* Ga6TeSe4S4 [Pmmn]: a fit to the RPA's screening (on r2SCAN's bands) range-separation parameter of the model dielectric function 1.22 Å⁻¹
* ScSbS3 [P21/m]: a fit to the RPA's screening (on r2SCAN's bands) range-separation parameter of the model dielectric function 1.25 Å⁻¹